DFT (r2SCAN) gives Pd₂IrMg₆ (P3̄m1) a unit-cell volume of 154.2 Å³, a number of formula units Z of 1 and a volume per atom of 17.13 Å³.
PET-OMat-S (machine-learned potential) gives copper antimony disulphide (R3m) a unit cell volume (hexagonal axes, Z = 3) of 271.4 Å³ and a volume per atom of 22.62 Å³.
DFT (PBE) gives RhCu₃ (Pm3̄m) a unit cell volume (Z = 1) of 50.81 Å³.
DFT (r2SCAN) predicts that Al₃BSb₄ (R3m) has a volume of the unit cell (hexagonal axes) of 641.3 Å³, a number of formula units Z of 3 and a volume per atom of 26.72 Å³.